Calculated properties

According to r2SCAN, Cs3Rb2UO6 (C2/m) has a g(E_F) of 0.24 per eV per atom.
At the r2SCAN level, Sr4Au3In (Pmm2) shows a g(E_F) of 0.62 per eV per atom.
At the r2SCAN level, Fe3Ni4Ir (C2/m) shows a g(E_F) of 0.53 per eV per atom.
According to r2SCAN, Zr2V3Fe (P63/mmc) has a g(E_F) of 0.81 per eV per atom.
At the r2SCAN level, ScHf2Co (Cmcm) shows a g(E_F) of 0.98 per eV per atom.
According to r2SCAN, ZrPt2Ag (I4/mmm) has a g(E_F) of 0.36 per eV per atom.
At the r2SCAN+rVV10 level, CuTiSn2S5 (Cmc21) shows a g(E_F) of 0.15 per eV per atom.
According to r2SCAN, Ca4Ni2RhC5 (C2/m) has a g(E_F) of 0.21 per eV per atom.